## YPu2F8 in C2/m, monoclinic
r²SCAN results
energy above the hull (EAH): 105 meV per atom
E_coh: 5.67 eV per atom
total density of states (TDOS) at E_F: 0.64 per eV per atom
unrenormalized Sommerfeld coefficient γ_0: 16.7 mJ/(mol K²)
density: 6.52 g/cm^3
SOC-corrected formation energy: -4.021 eV per atom